Calculated properties

Calculations on a C atom occupying a N lattice site (CN) in strontium titanium nitride (Sr5Ti2N6) (C2/c) (Wyckoff position 8f (0.21, 0.1, 0.43), at the chemical potential limit most favorable to the defect) with r²SCAN with HSE06 band edges yield a formation energy for EF in the middle of the band gap of 2.51 eV. With r²SCAN with HSE06 band edges, we obtain for an Al-on-S antisite (AlS) in copper aluminum sulfide (CuAlS2) (P-4m2) (in the growth regime where the defect forms most readily) a formation energy for EF in the middle of the band gap of 4.58 eV. With r²SCAN+rVV10 with HSE06 band edges, we obtain for a F atom occupying an O lattice site (FO) in C18H12Lu2O14 (P-1) (2i site at (0.36, 0.55, 0.33), in equilibrium with the host's decomposition products) a formation energy for EF in the middle of the band gap of 1.01 eV. Calculations on F on O's site in GaVO4 (C2/m) (site 4i at 0.37 0 0.3, in the growth that favours it most) with r²SCAN with HSE06 band edges (remark: further charges may be stable) yield a formation energy for EF in the middle of the band gap of -0.47 eV. With r²SCAN with HSE06 band edges, we obtain for the Ba vacancy (VBa) in barium titanium oxide (BaTiO3) (Amm2) (in the growth regime where the defect forms most readily) (remark: By its imaginary polar vibration the perfect crystal would distort at 0 K, and these numbers are for the undistorted form) a formation energy for EF in the middle of the band gap of 1.75 eV. Calculations on a Te-on-Na antisite (TeNa) in Na2Te2O5 (C2/c) (Wyckoff position 8f (0.17, 0.01, 0.71), at the chemical potential limit most favorable to the defect) with r²SCAN with HSE06 band edges (remark: further charges may be stable) yield a formation energy for EF in the middle of the band gap of 2.04 eV. With r²SCAN+rVV10 with HSE06 band edges, we obtain for Li in an interstitial position (Li_i) in PdSeO3 (P2_1/m) (atomic chemical potentials pinned by the products of host decomposition) a formation energy for EF in the middle of the band gap of 1.32 eV. Calculations on H in an interstitial position (H_i) in orthorhombic SrSnO3 (Pnma) (in the growth regime where the defect forms most readily) with r²SCAN with HSE06 band edges yield a formation energy for EF in the middle of the band gap of 0.15 eV. Calculations on the O vacancy (VO) in AuOF (R-3) (atomic chemical potentials pinned by the products of host decomposition) with r²SCAN with HSE06 band edges (remark: further charges may be stable) yield a formation energy for EF in the middle of the band gap of 1.56 eV. With r²SCAN with HSE06 band edges, we obtain for a La atom occupying a Sr lattice site (LaSr) in SrAs2O6 (P-31m) (in the growth regime where the defect forms most readily) a formation energy for EF in the middle of the band gap of -0.22 eV. Calculations on a Cr atom occupying a Zn lattice site (CrZn) in cadmium zinc sulfide (CdZn2S3) (Cc) (4a position (0.0, 0.25, 0.5), optimal growth conditions for forming this defect) with r²SCAN with HSE06 band edges yield a formation energy for EF in the middle of the band gap of 0.89 eV. With r²SCAN+rVV10 with HSE06 band edges, we obtain for a Zr atom occupying a Sc lattice site (ZrSc) in scandium indium telluride (ScInTe3) (Cmc2_1) (in the growth regime where the defect forms most readily) a formation energy for EF in the middle of the band gap of 0.67 eV. Calculations on an O interstitial (O_i) in aluminum titanium oxide (Al4TiO8) (C2/m) (in the growth regime where the defect forms most readily) with r²SCAN with HSE06 band edges yield a formation energy for EF in the middle of the band gap of 3.42 eV. With r²SCAN with HSE06 band edges, we obtain for Sc vacancy in BaAgScS3 (Pnma) (in the growth that favours it most) a formation energy for EF in the middle of the band gap of 0.56 eV. Calculations on H in an interstitial position (H_i) in beta-Ga2O3 (in the growth regime where the defect forms most readily) with r²SCAN with HSE06 band edges yield a formation energy for EF in the middle of the band gap of -0.09 eV. With r²SCAN with HSE06 band edges, we obtain for the Ca vacancy (VCa) in calcium phosphide (Ca5P8) (C2/m) (2a position (0, 0, 0), optimal growth conditions for forming this defect) a formation energy for EF in the middle of the band gap of 2.02 eV.